Calculated properties

DFT-HSE06 gives a H-for-O substitution (4-fold site) in tetragonal CuUBa2O6 (I4/m, #87) (substituted fraction x = 1/18) a theoretical occupied-unoccupied gap of 0.650 eV, a M_tot per cell of 2 μB and a largest single-site spin moment (m_max) of 0.731 μB. DFT (LDA) gives a neutral Hg-site vacancy in tetragonal SnHgCuAgTe4 (I-4, #82) (supercell size: 32 atoms) a theoretical occupied-unoccupied gap of 0.000 eV. DFT (LDA) predicts that a neutral Nb vacancy (next to 2 As and 4 P) in Nb4AsP3 (Pc) (32-atom cell) (remark: doubtful) has a theoretical occupied-unoccupied gap of 0.000 eV. DFT (LDA) predicts that triclinic In7CdP4As3Sb (P1, #1) (dopants far apart) has a theoretical occupied-unoccupied gap of 0.000 eV. DFT-HSE06 gives a Co-for-Si substitution (site 7 of 10) in orthorhombic SnGeSi10 (Pmm2, #25) (substituted fraction x = 1/20) a theoretical occupied-unoccupied gap of 0.000 eV. DFT-r2SCAN predicts that neutral Ga on the As site (site 4 of 6) in orthorhombic Ga5In2As6Sb (Imm2, #44) (supercell size: 28 atoms) has a theoretical occupied-unoccupied gap of 0.000 eV. DFT-PBEsol gives an I-for-Te substitution in rock-salt tin telluride (Fm-3m, #225) (substituted fraction x = 1/16) a theoretical occupied-unoccupied gap of 0.000 eV. DFT-HSE06 predicts that neutral N at an interstitial site in tetragonal TiTe (titanium monotelluride) (I41md, #109) (supercell size: 36 atoms) has a theoretical occupied-unoccupied gap of 0.000 eV. DFT-HSE06 gives a neutral F interstitial in Ba2CuWO6 (I4/mmm) (30-atom cell) a theoretical occupied-unoccupied gap of 0.000 eV, a M_tot per cell of 2 μB and a largest single-site spin moment (m_max) of 0.593 μB. DFT-HSE06 gives a Pb-for-In substitution (site 3 of 5) in monoclinic ordered In0.625Ga0.375P (Cm, #8) (substituted fraction x = 1/15) a theoretical occupied-unoccupied gap of 0.000 eV. DFT-HSE06 predicts that a neutral Mo vacancy in Mg3MoO6 (R3) (70-atom cell) has a theoretical occupied-unoccupied gap of 1.941 eV, a M_tot per cell of 6 μB and a largest single-site spin moment (m_max) of 0.829 μB. vdW-DF2 gives a Cd-for-In substitution (site 1 of 2) in monoclinic Ga2In3P2Sb3 (C2, #5) (substituted fraction x = 1/9) a theoretical occupied-unoccupied gap of 0.000 eV. DFT-HSE06 gives a neutral Sn-site vacancy in orthorhombic ordered Si0.5Ge0.375Sn0.125 (Cmm2, #35) (supercell size: 32 atoms) a theoretical occupied-unoccupied gap of 0.000 eV. DFT-HSE06 gives a Se-for-As substitution in orthorhombic AgAsS (Pnma, #62) (substituted fraction x = 1/8) a theoretical occupied-unoccupied gap of 0.000 eV. rVV10 gives trigonal MoWSSe2Te (P3m1, #156) a theoretical occupied-unoccupied gap of 0.020 eV. r2SCAN+rVV10 gives a neutral In-site vacancy (next to 3 As and 1 S) in monoclinic In5As3S3 (Pm, #6) (supercell size: 33 atoms) (remark: doubtful: the moment doesn't fit the electron count, so bands are partly filled on this k-mesh) a theoretical occupied-unoccupied gap of 0.000 eV.